* In2Zn5Ba3O11 [F-43m, no. 216], negative charge carriers (e⁻): r²SCAN+SOC maximum power factor per unit relaxation time (PF/τ) at 300 K 2.2 ×10¹⁰ W/(m K² s), maximum power factor per unit relaxation time (PF/τ) at 600 K 6.0 ×10¹⁰ W/(m K² s), maximum power factor per unit relaxation time (PF/τ) at 900 K 11 ×10¹⁰ W/(m K² s)
* AlInSb2 [R3m, no. 160], negative charge carriers (e⁻): HSE06+SOC maximum power factor per unit relaxation time (PF/τ) at 300 K 9.3 ×10¹⁰ W/(m K² s), maximum power factor per unit relaxation time (PF/τ) at 600 K 39 ×10¹⁰ W/(m K² s), maximum power factor per unit relaxation time (PF/τ) at 900 K 86 ×10¹⁰ W/(m K² s)
* MoNb2O8 [P1, no. 1], negative charge carriers (e⁻): r²SCAN+SOC maximum power factor per unit relaxation time (PF/τ) at 300 K 4.0 ×10¹⁰ W/(m K² s), maximum power factor per unit relaxation time (PF/τ) at 600 K 14 ×10¹⁰ W/(m K² s), maximum power factor per unit relaxation time (PF/τ) at 900 K 28 ×10¹⁰ W/(m K² s)
* Mg2HgTe3 [Cc], holes: r²SCAN+SOC maximum power factor per unit relaxation time (PF/τ) at 300 K 7.2 ×10¹⁰ W/(m K² s), maximum power factor per unit relaxation time (PF/τ) at 600 K 20 ×10¹⁰ W/(m K² s), maximum power factor per unit relaxation time (PF/τ) at 900 K 31 ×10¹⁰ W/(m K² s)
* WYN3 [P21/m, no. 11], hole carriers: r²SCAN+SOC maximum power factor per unit relaxation time (PF/τ) at 300 K 22 ×10¹⁰ W/(m K² s), maximum power factor per unit relaxation time (PF/τ) at 600 K 44 ×10¹⁰ W/(m K² s), maximum power factor per unit relaxation time (PF/τ) at 900 K 56 ×10¹⁰ W/(m K² s)
* SrSi7P10 [P1, no. 1], negative charge carriers (e⁻): r²SCAN+SOC (remark: The undoped crystal's own electrons and holes change the coefficient by 10 μV/K or more up to 10¹⁸ per cm³ at 900 K, and the second set's often at heavier doping and lower temperature too. Those values hang on the gap, and on giving electrons and holes the same relaxation time. r2SCAN usually makes a gap too narrow. HSE06 gives these bands a gap of 1.36 eV) max. power factor/τ (Seebeck magnitude ≥ 100 μV/K, T = 300 K) 8.4 ×10¹⁰ W/(m K² s)
* Ga3PTe3 [Cm], electrons: HSE06+SOC max. power factor/τ (Seebeck magnitude ≥ 100 μV/K, T = 300 K) 6.6 ×10¹⁰ W/(m K² s)
* PbC10N2H8Br2 [C2/m, no. 12], negative charge carriers (e⁻): HSE06+SOC maximum power factor per unit relaxation time (PF/τ) at 300 K 5.5 ×10¹⁰ W/(m K² s), maximum power factor per unit relaxation time (PF/τ) at 600 K 6.6 ×10¹⁰ W/(m K² s), maximum power factor per unit relaxation time (PF/τ) at 900 K 5.7 ×10¹⁰ W/(m K² s)
* SnAg2SiTe4 [Fmm2, no. 42], negative charge carriers (e⁻): r²SCAN+SOC (remark: The undoped crystal's own electrons and holes change the coefficient by 10 μV/K or more up to 10¹⁸ per cm³ at 600 K and up to 10¹⁹ at 900 K, and the second set's often at heavier doping and lower temperature too. Those values hang on the gap, and on giving electrons and holes the same relaxation time. r2SCAN usually makes a gap too narrow. HSE06 gives these bands a gap of 0.70 eV) max. power factor/τ (Seebeck magnitude ≥ 100 μV/K, T = 300 K) 2.0 ×10¹⁰ W/(m K² s)
* Mg2BaSi2O7 [C2/c, no. 15], hole carriers: HSE06+SOC (remark: The holes are so heavy that they may hop rather than move in bands, which the calculation assumes) maximum power factor per unit relaxation time (PF/τ) at 300 K 4.1 ×10¹⁰ W/(m K² s)
* AlAgP2Se6 [C2, no. 5], negative charge carriers (e⁻): r²SCAN+SOC maximum power factor per unit relaxation time (PF/τ) at 300 K 13 ×10¹⁰ W/(m K² s), maximum power factor per unit relaxation time (PF/τ) at 600 K 26 ×10¹⁰ W/(m K² s), maximum power factor per unit relaxation time (PF/τ) at 900 K 34 ×10¹⁰ W/(m K² s)
* RuCa2H6 [Fm-3m, no. 225], hole carriers: r²SCAN+SOC (remark: The holes are so heavy that they may hop rather than move in bands, which the calculation assumes) maximum power factor per unit relaxation time (PF/τ) at 300 K 7.6 ×10¹⁰ W/(m K² s), maximum power factor per unit relaxation time (PF/τ) at 600 K 7.0 ×10¹⁰ W/(m K² s), maximum power factor per unit relaxation time (PF/τ) at 900 K 8.3 ×10¹⁰ W/(m K² s)
* orthorhombic strontium cerate, hole carriers: r²SCAN+SOC maximum power factor per unit relaxation time (PF/τ) at 300 K 14 ×10¹⁰ W/(m K² s), maximum power factor per unit relaxation time (PF/τ) at 600 K 27 ×10¹⁰ W/(m K² s)
* MgSnF4 [P-1], electrons: r²SCAN+SOC maximum power factor per unit relaxation time (PF/τ) at 300 K 25 ×10¹⁰ W/(m K² s), maximum power factor per unit relaxation time (PF/τ) at 600 K 48 ×10¹⁰ W/(m K² s), maximum power factor per unit relaxation time (PF/τ) at 900 K 59 ×10¹⁰ W/(m K² s)
* AlGa3Sb4 [P-43m, no. 215], negative charge carriers (e⁻): r²SCAN+SOC (remark: The undoped crystal's own electrons and holes change the coefficient by 10 μV/K or more up to 10¹⁸ per cm³ at 600 K and up to 10¹⁹ at 900 K, and the second set's often at heavier doping and lower temperature too. Those values hang on the gap, and on giving electrons and holes the same relaxation time. r2SCAN usually makes a gap too narrow. HSE06 gives these bands a gap of 0.83 eV) maximum power factor per unit relaxation time (PF/τ) at 300 K 12 ×10¹⁰ W/(m K² s), maximum power factor per unit relaxation time (PF/τ) at 600 K 42 ×10¹⁰ W/(m K² s), maximum power factor per unit relaxation time (PF/τ) at 900 K 83 ×10¹⁰ W/(m K² s)
* NbCu3Te3S [R3m, no. 160], hole carriers: r²SCAN+SOC (remark: The undoped crystal's own electrons and holes change the coefficient by 10 μV/K or more up to 10¹⁸ per cm³ at 900 K, and the second set's often at heavier doping and lower temperature too. Those values hang on the gap, and on giving electrons and holes the same relaxation time. r2SCAN usually makes a gap too narrow. HSE06 gives these bands a gap of 1.39 eV) maximum power factor per unit relaxation time (PF/τ) at 300 K 6.7 ×10¹⁰ W/(m K² s), maximum power factor per unit relaxation time (PF/τ) at 600 K 20 ×10¹⁰ W/(m K² s), maximum power factor per unit relaxation time (PF/τ) at 900 K 32 ×10¹⁰ W/(m K² s)
* SnAu3P7 [P21/m, no. 11], negative charge carriers (e⁻): r²SCAN+SOC (remark: The undoped crystal's own electrons and holes change the coefficient by 10 μV/K or more up to 10¹⁸ per cm³ at 300 K, up to 10¹⁹ at 600 K and up to 10²⁰ at 900 K, and the second set's often at heavier doping and lower temperature too. Those values hang on the gap, and on giving electrons and holes the same relaxation time. r2SCAN usually makes a gap too narrow. HSE06 gives these bands a gap of 0.47 eV) maximum power factor per unit relaxation time (PF/τ) at 300 K 5.5 ×10¹⁰ W/(m K² s), maximum power factor per unit relaxation time (PF/τ) at 600 K 16 ×10¹⁰ W/(m K² s), maximum power factor per unit relaxation time (PF/τ) at 900 K 28 ×10¹⁰ W/(m K² s)
* Sn4GeSe5 [I4, no. 79], negative charge carriers (e⁻): r²SCAN+SOC (remark: The undoped crystal's own electrons and holes change the coefficient by 10 μV/K or more up to 10¹⁹ per cm³ at 600 K and up to 10²⁰ at 900 K, and the second set's often at heavier doping and lower temperature too. Those values hang on the gap, and on giving electrons and holes the same relaxation time. r2SCAN usually makes a gap too narrow. HSE06 gives these bands a gap of 0.34 eV) max. power factor/τ (Seebeck magnitude ≥ 100 μV/K, T = 600 K) 36 ×10¹⁰ W/(m K² s)
* TiZrBa2S6 [R-3m, no. 166], negative charge carriers (e⁻): HSE06+SOC maximum power factor per unit relaxation time (PF/τ) at 600 K 12 ×10¹⁰ W/(m K² s), maximum power factor per unit relaxation time (PF/τ) at 900 K 20 ×10¹⁰ W/(m K² s)
* CdAg2SiTe3S [Cm, no. 8], hole carriers: HSE06+SOC max. power factor/τ (Seebeck magnitude ≥ 100 μV/K, T = 300 K) 8.5 ×10¹⁰ W/(m K² s)
* UK2GeO6 [P42/m, no. 84], negative charge carriers (e⁻): HSE06+SOC (remark: The electrons are so heavy that they may hop rather than move in bands, which the calculation assumes) maximum power factor per unit relaxation time (PF/τ) at 300 K 0.25 ×10¹⁰ W/(m K² s), maximum power factor per unit relaxation time (PF/τ) at 600 K 0.18 ×10¹⁰ W/(m K² s), maximum power factor per unit relaxation time (PF/τ) at 900 K 0.21 ×10¹⁰ W/(m K² s)
* Ga2SiSe [I-42d], electrons: r²SCAN+SOC maximum power factor per unit relaxation time (PF/τ) at 300 K 17 ×10¹⁰ W/(m K² s), maximum power factor per unit relaxation time (PF/τ) at 600 K 60 ×10¹⁰ W/(m K² s), maximum power factor per unit relaxation time (PF/τ) at 900 K 110 ×10¹⁰ W/(m K² s)
* PtRb2Te2 [Immm, no. 71], negative charge carriers (e⁻): r²SCAN+SOC (remark: The undoped crystal's own electrons and holes change the coefficient by 10 μV/K or more up to 10¹⁸ per cm³ at 900 K, and the second set's often at heavier doping and lower temperature too. Those values hang on the gap, and on giving electrons and holes the same relaxation time. r2SCAN usually makes a gap too narrow. HSE06 gives these bands a gap of 1.57 eV) maximum power factor per unit relaxation time (PF/τ) at 300 K 21 ×10¹⁰ W/(m K² s), maximum power factor per unit relaxation time (PF/τ) at 600 K 43 ×10¹⁰ W/(m K² s), maximum power factor per unit relaxation time (PF/τ) at 900 K 63 ×10¹⁰ W/(m K² s)
* SnPO3F (tin(II) monofluorophosphate) [P21/c, no. 14], hole carriers: r²SCAN+SOC maximum power factor per unit relaxation time (PF/τ) at 600 K 19 ×10¹⁰ W/(m K² s), maximum power factor per unit relaxation time (PF/τ) at 900 K 28 ×10¹⁰ W/(m K² s)
* LiBF4 (lithium tetrafluoroborate) [P3121, no. 152], hole carriers: HSE06+SOC (remark: The holes are so heavy that they may hop rather than move in bands, which the calculation assumes) maximum power factor per unit relaxation time (PF/τ) at 300 K 3.5 ×10¹⁰ W/(m K² s), maximum power factor per unit relaxation time (PF/τ) at 600 K 3.8 ×10¹⁰ W/(m K² s), maximum power factor per unit relaxation time (PF/τ) at 900 K 3.6 ×10¹⁰ W/(m K² s)
* CaGeP2O8 [C2/c, no. 15], hole carriers: r²SCAN+SOC max. power factor/τ (Seebeck magnitude ≥ 100 μV/K, T = 300 K) 9.1 ×10¹⁰ W/(m K² s)
* N-niobium pentoxide [C2/m, no. 12], hole carriers: HSE06+SOC (remark: The holes are so heavy that they may hop rather than move in bands, which the calculation assumes) maximum power factor per unit relaxation time (PF/τ) at 300 K 4.2 ×10¹⁰ W/(m K² s), maximum power factor per unit relaxation time (PF/τ) at 600 K 7.2 ×10¹⁰ W/(m K² s), maximum power factor per unit relaxation time (PF/τ) at 900 K 11 ×10¹⁰ W/(m K² s)
* PtLi2H2 [Immm, no. 71], hole carriers: HSE06+SOC maximum power factor per unit relaxation time (PF/τ) at 300 K 1.1 ×10¹⁰ W/(m K² s), maximum power factor per unit relaxation time (PF/τ) at 600 K 4.9 ×10¹⁰ W/(m K² s), maximum power factor per unit relaxation time (PF/τ) at 900 K 8.0 ×10¹⁰ W/(m K² s)
* Rh3YSi2 [P6/mmm, no. 191], hole carriers: HSE06+SOC maximum power factor per unit relaxation time (PF/τ) at 300 K 0.027 ×10¹⁰ W/(m K² s)
* SiP2Se6 [R3], electrons: r²SCAN+SOC maximum power factor per unit relaxation time (PF/τ) at 300 K 14 ×10¹⁰ W/(m K² s), maximum power factor per unit relaxation time (PF/τ) at 600 K 23 ×10¹⁰ W/(m K² s), maximum power factor per unit relaxation time (PF/τ) at 900 K 27 ×10¹⁰ W/(m K² s)
* 3R-copper aluminum oxide, hole carriers: HSE06+SOC maximum power factor per unit relaxation time (PF/τ) at 300 K 55 ×10¹⁰ W/(m K² s), maximum power factor per unit relaxation time (PF/τ) at 600 K 95 ×10¹⁰ W/(m K² s), maximum power factor per unit relaxation time (PF/τ) at 900 K 110 ×10¹⁰ W/(m K² s)
* cubic WCaSr2O6, negative charge carriers (e⁻): HSE06+SOC maximum power factor per unit relaxation time (PF/τ) at 300 K 30 ×10¹⁰ W/(m K² s), maximum power factor per unit relaxation time (PF/τ) at 600 K 61 ×10¹⁰ W/(m K² s), maximum power factor per unit relaxation time (PF/τ) at 900 K 81 ×10¹⁰ W/(m K² s)